Computed values

Compound & Space group & Functional & Result \\
\hline
Cd$_2$Si$_2$PAs$_3$ & P1 & PET-OMat-S (machine-learned potential) & unit-cell volume 191.8 Å³; number of formula units Z 1 \\
LuAcNa$_2$Se$_4$ & P2/m & rMS-RPBEl & unit cell volume 229.1 Å³; number of formula units Z 1 \\
Ir$_2$Ta & P2/m & r2SCAN+rVV10 & conventional cell volume 90.53 Å³; number of atoms in the cell 6; volume per atom 15.09 Å³ \\
RhPd$_2$Ni$_3$Ca$_6$ & Immm & r2SCAN-L & unit cell volume 492.6 Å³; number of atoms in the cell 24; volume per atom 20.53 Å³ \\
LiFeSi2O6 & C2/c & HSE06 hybrid DFT & cell volume V 420.4 Å³; number of formula units Z 4; volume per atom 10.51 Å³ \\
Cu4SnAs4 & P-43m & PET-MAD-S 1.6 (machine-learned potential) & unit cell volume 184.2 Å³; number of atoms in the cell 9; volume per atom 20.47 Å³ \\
Pd$_3$Mg$_2$Sc & Cmmm & r2SCAN meta-GGA & volume of the conventional unit cell (24 atoms) 395.5 Å³ \\
ZnMg$_2$N$_2$ & I4/mmm & HSEsol & unit cell volume (10 atoms) 156.8 Å³ \\
Hf$_2$SnZrSi$_4$O$_{16}$ & Immm & DFT (PBE) & conventional cell volume 501.2 Å³; number of atoms in the cell 48 \\
Rh$_5$Y$_4$Sr & P4/mmm & MACE-MPA-0 (machine-learned potential) & unit cell volume (10 atoms) 210.1 Å³ \\
ZnCuTe$_2$ & P3m1 & SevenNet-l3i5 (machine-learned potential) & unit-cell volume 109.7 Å³; number of atoms in the cell 4 \\
GaAlSSe$_2$ & Cm & rVV10 & volume of the unit cell 228.1 Å³; number of atoms in the cell 10 \\
Al$_3$RhIr$_2$Mg$_3$ & P-62m & DFT-LDA & cell volume 135.3 Å³; number of formula units Z 1 \\
silver(II) hexafluoroantimonate & P-1 & r2SCAN+D3(BJ) & conventional cell volume 210.9 Å³; number of atoms in the cell 15 \\
AgNaBeSiSe$_4$ & C2 & DFT (PBEsol) & cell volume (Z = 6) 1079 Å³; volume per atom 22.47 Å³ \\
L12 SnPd$_3$ & Pm-3m & PW91 & cell volume 66.02 Å³; number of formula units Z 1 \\